Simulation summary

* Fe2Ga (#123): r2SCAN cell volume (Z = 4) 149.4 Å³
* B3O8Rb2Sb (#14): r²SCANh cell volume V 744.8 Å³, number of formula units Z 4, volume per atom 13.30 Å³
* Sr2Zn3Ga4Al (P-4m2): r2SCAN unit cell volume (10 atoms) 202.9 Å³
* Na3Cu3Sb2Se2S6 (P1): r2SCAN cell volume V (Z = 1) 382.7 Å³, volume per atom 23.92 Å³
* AgAuO·H2O (#4): r²SCAN+rVV10 volume of the conventional unit cell (Z = 8) 557.3 Å³
* CdNi4Ti (#216): r2SCAN unit cell volume (24 atoms) 301.4 Å³
* CoIrNi2Si2 (#99): SevenNet-l3i5 (machine-learned potential) unit cell volume 72.49 Å³, number of formula units Z 1
* F22KrNb4 (#1): r²SCAN+rVV10 conventional cell volume 393.1 Å³, number of atoms in the cell 27